Computed values

- bixbyite In2O3, V_O: r2SCAN with HSE06 band edges (remark: further charges may be stable) ZPL position for hole capture by a center of charge +1 2.37 eV, E_rel (h⁺ capture at q = +1) 0.55 eV, average vibrational quantum for hole capture by a center of charge +1 42 meV, lower bound on the Huang–Rhys factor S for hole capture in charge state +1 12.9, classical barrier height Eb for nonradiative h⁺ capture at q = +1 1.51 eV, free-to-bound emission peak (radiative hole capture, initial q = +1) 1.82 eV
- glassy 68.2HfO2–17.6Al2O3–14.1ZrO2 (mol%): r2SCAN with HSE06's shift (remark: a learned potential made the glass) calculated Tauc bandgap Eg 5.410 eV, refractive index at a wavelength of 633 nm 2.007